Computed values

## monoclinic Fe2RuPt8 in #12, Mössbauer hyperfine parameters of 99Ru
r²SCAN results
isomer shift (IS) at the Ru site relative to Ru metal: -0.44 mm/s
eQV_zz(Ru): 0.18 mm/s
ruthenium electric field gradient (V_zz): 2.29 ×10²¹ V/m²
quadrupole asymmetry parameter for ruthenium: 0.16

## tetragonal LaCoRuGe2 in #119, Mössbauer hyperfine parameters of 99Ru
r²SCAN results
isomer shift (IS) at the Ru site relative to Ru metal: -0.36 mm/s
eQV_zz(Ru): -0.07 mm/s
ruthenium electric field gradient (V_zz): -0.89 ×10²¹ V/m²
quadrupole asymmetry parameter for ruthenium: 0.00

## hexagonal Ba3LaRuIrO9 in #186, Mössbauer hyperfine parameters of 99Ru
r²SCAN results
isomer shift (IS) at the Ru site relative to Ru metal: 0.06 mm/s
eQV_zz(Ru): 0.11 mm/s
ruthenium electric field gradient (V_zz): 1.46 ×10²¹ V/m²
quadrupole asymmetry parameter for ruthenium: 0.04